Calculated properties

## gallium metaphosphate [No. 9]
r2SCAN results
remark: signs depend on the cell's orientation
piezoelectric matrix element d11 (strain-charge form): 0.3 pC/N
piezoelectric matrix element d12 (strain-charge form): 0.6 pC/N
piezoelectric matrix element d13 (strain-charge form): 0.6 pC/N
piezoelectric matrix element d15 (strain-charge form): 0.7 pC/N
piezoelectric matrix element d24 (strain-charge form): -1.5 pC/N
piezoelectric matrix element d26 (strain-charge form): 0.4 pC/N

## C10H13NO3 [No. 2]
HSE06 results
computed electronic band gap: 3.40 eV

## Ta4AuSiC2 [No. 187]
r2SCAN results
stiffness coefficient c11: 346 GPa
stiffness coefficient c12: 167 GPa
stiffness coefficient c13: 175 GPa
stiffness coefficient c33: 387 GPa
stiffness coefficient c44: 126 GPa

## Ca2O(SO4) [No. 12], (20-1) surface plane, outermost layer 2 O, subsurface S
r2SCAN results
specific surface energy: 0.43 J/m^2

## CuAu3Te2 [No. 166]
r2SCAN+rVV10 results
formation energy per atom: 0.01 eV per atom

## LiGa(SeO3)2 [No. 122]
r2SCAN results
remark: signs depend on the cell's orientation
piezoelectric matrix element d14 (strain-charge form): -9.5 pC/N
piezoelectric matrix element d36 (strain-charge form): 3.4 pC/N

## K3TmOs2O9 [No. 164]
r2SCAN results
remark: 4f levels left out
DOS at the Fermi level (SOC included): 0.24 per eV per atom

## BaCa2B12O21 [No. 6]
r2SCAN results
crystal density: 3.77 g cm⁻³
E_coh: 6.69 eV per atom